Crystal	Space group	System	Functional	Result
Rh4PtZn5	P4/mmm	-	DFT-r2SCAN	worst-axis ρ_0λ 14.5 ×10⁻¹⁶ Ω m²
BMg3N3	P4/mmm	-2.4% uniaxial deformation along [110]	DFT-PBEsol	elastic strain energy 3.166 meV per atom; stress along the uniaxial loading direction (positive for tension) -4.018 GPa